Calculated properties

r2SCAN meta-GGA predicts that the (001) surface of Ti3Mn2Cu in P4/mmm (ending in Ti over Mn, Ti and Mn) has a WF of 3.58 eV. r2SCAN meta-GGA gives a (210)-oriented surface of β-FeB in #62 a WF of 5.03 eV. In the lab, FeB (Pnma) shows a work function of 3.6 eV. r2SCAN meta-GGA predicts that a (112)-oriented surface of tetragonal YPd<sub>5</sub>As in #123 has a WF of 4.39 eV. r²SCAN+rVV10 gives a (11-20)-oriented surface of rhombohedral CaYSeS in #160 (t<sub>film</sub> = 7.9 Å) a WF of 2.48 eV. r2SCAN meta-GGA gives the (121) surface of Y3Pd3Ga8 in Immm a WF of 4.11 eV. rev-vdW-DF2 gives the (110) surface of Y3Ru2Au in P4/mmm (12.0 Å film) a WF of 3.85 eV. r²SCAN+rVV10 gives a (100)-oriented surface of tetragonal Co<sub>4</sub>Ni<sub>5</sub> in #139 (t<sub>film</sub> = 11.0 Å) a WF of 4.66 eV. r2SCAN meta-GGA predicts that a (10-10)-oriented surface of hexagonal LaAu<sub>2</sub> in #191 (Au-terminated, with La beneath) has a WF of 4.19 eV. r2SCAN meta-GGA predicts that a (100)-oriented surface of orthorhombic Ti<sub>5</sub>Ru<sub>6</sub>Al in #71 has a WF of 4.55 eV. r2SCAN meta-GGA predicts that a (211)-oriented surface of CsCl-type CoAl has a WF of 4.57 eV. r²SCAN+rVV10 predicts that a sheet of Ti2ZrMoSe8 in C2/m (1 layer) has a WF of 5.60 eV. r2SCAN meta-GGA predicts that a (100)-oriented surface of tetragonal BaPt<sub>2</sub>Zn<sub>2</sub> in #139 (t<sub>film</sub> = 4.3 Å) has a WF of 3.41 eV. r2SCAN meta-GGA gives the (111) surface of ScCo2 in Fd-3m (ending in Co over Sc) a WF of 3.42 eV. r2SCAN meta-GGA gives a (113)-oriented surface of tetragonal NbNi<sub>6</sub>Al in #123 (spin-restricted) a WF of 4.73 eV. r2SCAN meta-GGA predicts that a (101)-oriented surface of tetragonal Cu<sub>7</sub>Ag in #123 (Cu-terminated, with Cu, Cu, Cu and Ag beneath) has a WF of 4.44 eV. r2SCAN meta-GGA predicts that a (101)-oriented surface of tetragonal LiY<sub>2</sub>AlO in #123 has a WF of 3.11 eV. r2SCAN meta-GGA predicts that a (112)-oriented surface of tetragonal YZrPd<sub>6</sub> in #123 has a WF of 4.35 eV. r2SCAN meta-GGA gives a (10-12)-oriented surface of hexagonal Zr<sub>3</sub>CN<sub>2</sub> in #194 a WF of 3.48 eV. DFT-LDA gives a (100)-oriented surface of tetragonal CoPdP in #129 (t<sub>film</sub> = 5.3 Å) a WF of 5.17 eV. DFT (PBEsol) predicts that a (111)-oriented surface of tetragonal Y<sub>3</sub>ZnIn<sub>2</sub> in #123 has a WF of 3.47 eV. r2SCAN meta-GGA gives a (10-10)-oriented surface of trigonal Hf<sub>6</sub>CN<sub>2</sub> in #162 (Hf<sub>2</sub>N-terminated, with Hf<sub>2</sub>C beneath) a WF of 3.21 eV. r2SCAN meta-GGA predicts that a (110)-oriented surface of tetragonal RuIrO<sub>4</sub> in #109 (terminated by 2 O, with RuIr beneath) has a WF of 5.78 eV. r²SCAN+rVV10 gives a (012)-oriented surface of orthorhombic Y<sub>4</sub>BiS<sub>2</sub> in #63 a WF of 3.58 eV. r2SCAN meta-GGA gives a (0001)-oriented surface of AlB2-type HfB<sub>2</sub> (terminated by 2 B, with Hf beneath) a WF of 6.17 eV. Experiment gives HfB2 (P6/mmm) a work function of 3.85 eV.